Task: estimate the DFT (r2SCAN) result for Cu2HgGeSeS3 (Cm) (remark: may be too low, without LO-TO splitting).
Answer: maximum phonon frequency 372 1/cm

Q: What does r²SCAN+rVV10 give for InAlAs2 (R3m)?
A: The VB1–VB2 splitting is 0.00 eV.

Q: What does r²SCAN with HSE06 band edges give for a N dopant on an O site (N_{O}) in RbTiO(PO4) (Pna21) (4a site (0.11, 0.81, 0.53), most favorable growth conditions for the defect)?
A: The defect formation enthalpy with the Fermi energy at midgap is 2.25 eV.

Task: estimate the r²SCAN+rVV10 result for Rb2PtSeS (Imm2).
Answer: stiffness coefficient c11 118 GPa, stiffness coefficient c12 17.8 GPa, stiffness coefficient c13 26.7 GPa, stiffness coefficient c22 58.6 GPa, stiffness coefficient c23 20.9 GPa and stiffness coefficient c33 52.5 GPa

Task: estimate the r²SCAN+rVV10 result for AgSb6Te10 (R-3m).
Answer: mean Bader atomic volume of silver 20.1 Å³, mean Bader atomic volume of antimony 25.4 Å³ and mean Bader atomic volume of tellurium 36.5 Å³

Task: estimate the r²SCAN+U result for Ni2(TeO3)F2 (Pnma).
Answer: magnetic moment per atom 0.00 μ_B/atom

Task: estimate the DFT (r2SCAN) result for ScP3O9 (Cc) (remark: signs depend on the cell's orientation).
Answer: electro-optic coefficient r51 -0.24 pm/V, electro-optic coefficient r62 0.10 pm/V, electro-optic coefficient r53 -0.10 pm/V and electro-optic coefficient r31 0.01 pm/V

Task: estimate the HISS result for In6GaP7 (R3).
Answer: computed VBM–CBM gap 2.05 eV

Task: estimate the DFT (r2SCAN) result for CaCuAuSi2 (I-4m2).
Answer: electric field gradient Vzz at Ca 0.31 ×10²¹ V/m², quadrupole asymmetry parameter for calcium 0.00, magnitude of the Ca quadrupole coupling constant 0.307 MHz, frequency of the uppermost Ca NQR line 0.066 MHz, electric field gradient Vzz at Cu -0.49 ×10²¹ V/m² and quadrupole asymmetry parameter for copper 0.00

Q: What does r²SCAN with hybrid band edges give for the interface between La0.7Zn0.3O1.16N0.13 and GaN (remark: a learned potential made the glass)?
A: The valence band offset (hole barrier) is -0.509 eV.

Q: What does DFT (LDA) give for O3-NaCoO2 (R-3m)?
A: The mh* (harmonic average over directions) is 4.263 m_0.

Task: estimate the r²SCAN+rVV10 result for the BaSrMnSe3 (101) surface (Pnma) (terminated by Mn over 3 Se).
Answer: E_surf 0.70 J/m2

Q: What does DFT (r2SCAN) give for a neutral missing Si atom (v_{Si}) in CsBeSiH5 (P21/c)?
A: The change in net magnetic moment per vacancy is 0.00 μB.

Q: What does DFT (r2SCAN) give for Ca2CuIn8 (P4/mmm)?
A: The nearest-neighbour Cu–In distance is 2.78 Å, the shortest In–In bond length is 2.99 Å and the nearest-neighbour Ca–In distance is 3.25 Å.

Task: estimate the r²SCAN+rVV10 result for AgAlSnSe4 (I-4) (temperature: 600 K).
Answer: κph 0.92 W/(m K), κL (isotopically pure) 0.92 W/(m K), phonon thermal conductivity for a grain size of 100 nm 0.69 W/(m K), lattice component of thermal diffusivity 0.60 mm²/s, isochoric heat capacity Cv 1.53 MJ/(m³ K) and anharmonic phonon linewidth as a percentage of phonon frequency (weighted by heat capacity) 5.5

Q: What does r²SCAN+rVV10 give for GeSi2As3 (C2/m) (temperature: 600 K)?
A: The median vg of heat-carrying phonons along the κ_max direction is 2.2 km/s and the median lifetime of heat-carrying phonons along the direction of highest thermal conductivity is 18 ps.

Task: estimate the DFT (r2SCAN) result for Ti8W56Zn (R3m) (no spin).
Answer: ΔEf 0.07 eV per atom

Q: What does PBEsol+DMFT give for Ti2V3C4 (C2/m)?
A: The largest long-lived d-shell local moment in the paramagnetic state is 0.103 μB and the largest instantaneous d-electron local moment is 1.733 μB.

Q: What does DFT (r2SCAN) give for tetragonal Na3PS4 (P-421c)?
A: The ΔEf is -1.06 eV per atom.

Task: estimate the DFT (r2SCAN) result for Sc3CoBi (P21/m).
Answer: maximum ρλ over the transport axes 64.9 ×10⁻¹⁶ Ω m²

Task: estimate the DFT (r2SCAN) result for RbNa2BO3 (Pmmn).
Answer: vibrational free energy at 50 K 71 meV/atom, vibrational free energy at 100 K 69 meV/atom, vibrational free energy at 200 K 56 meV/atom, vibrational free energy at 298 K 36 meV/atom, vibrational free energy at 600 K -61 meV/atom and vibrational free energy at 1000 K -245 meV/atom

Q: What does r²SCAN+rVV10 give for SrGe2P2 (R-3m)?
A: The layer thickness between outermost atomic planes is 6.56 Å, the strain ε of the layer when freed from the bulk is -2.3 %, the interlayer d-spacing of the bulk is 8.39 Å and the closest atomic contact between neighboring layers is 3.01 Å.

Q: What does DFT (r2SCAN) give for Ca4PtAg (P4/mmm)?
A: The ωp is 3.50 eV, the Fermi-surface rms average of vF is 5.71 ×10⁵ m/s, the figure of merit ρ0λ is 23.5 ×10⁻¹⁶ Ω m², the plasma frequency along the direction where it is lowest is 3.42 eV, the maximum Drude plasma frequency is 3.64 eV and the ρλ product along the best axis is 21.9 ×10⁻¹⁶ Ω m².

Q: What does DFT (r2SCAN) give for a random alloy of Ti1.5Cr0.5AlC (P63/mmc)?
A: The ΔE_mix is 19.3 meV/atom, the interaction parameter Ω is 0.206 eV per shared site, the ρ is 4.32 g/cm3 and the relative volume deviation from Vegard's law is -0.3 %.

Q: What does DFT (r2SCAN) give for YScCTe (P63mc)?
A: The free-carrier plasma energy without interband screening is 2.04 eV, the minimum principal-axis bare plasma energy ħω_p,min is 1.38 eV, the lowest plasmon energy is 0.63 eV, the width of the transparent window on the high-energy side of the plasmon is 0.00 eV, the solar absorptivity of the opaque material is 63 % and the VLT (10 nm film) is 36 %.

Task: estimate the r²SCAN+D3(BJ) result for Bi4Te3S3 (Pmn21) ([010]–[100] shear strain: +1.5%).
Answer: lowest q = 0 optical phonon frequency ν_opt (minus sign if imaginary) 12.98 1/cm

Q: What does r²SCAN+rVV10 give for Cs3Zn(NO3)I4 (Pnma)?
A: The ΔEf is -1.27 eV per atom.

Task: estimate the DFT (r2SCAN) result for ScNbPd2Sn2 (Pmn21).
Answer: vibrational free energy at 50 K 30 meV/atom, vibrational free energy at 100 K 26 meV/atom, vibrational free energy at 200 K 7 meV/atom, vibrational free energy at 298 K -22 meV/atom, vibrational free energy at 600 K -156 meV/atom and vibrational free energy at 1000 K -394 meV/atom

Task: estimate the r²SCAN+rVV10 with HSE06 band edges result for F on S's site in Janus SnSeS (P3m1) (in the growth that favours it most) (remark: further charges may be stable).
Answer: defect formation enthalpy with the Fermi energy at midgap 0.44 eV

Task: estimate the r²SCAN with HSE06 band edges result for O vacancy in Li4Ta3NbO12 (R3) (site 9b at 0.05 0.34 0.61, in the growth that favours it most) (remark: further charges may be stable).
Answer: defect formation enthalpy with the Fermi energy at midgap -0.24 eV

Task: estimate the DFT (r2SCAN) result for LaIrPtGa5 (Imm2).
Answer: stiffness coefficient c44 38.9 GPa, stiffness coefficient c55 36.8 GPa and stiffness coefficient c66 57.0 GPa

Task: estimate the DFT-PBEsol result for MgZnIn2F6 (Fm-3m) (remark: doubtful: two programs disagree under PBEsol).
Answer: ε(0) 78.5